Computed values

## LiSi<sub>3</sub>N<sub>4</sub> (Cmc2<sub>1</sub>, no. 36)
DFT (r2SCAN) results
unit-cell volume: 672.0 Å³
number of formula units Z: 8

## CaZrCu<sub>2</sub> (P4/mmm, no. 123)
DFT (r2SCAN) results
cell volume V: 78.45 Å³
number of atoms in the cell: 4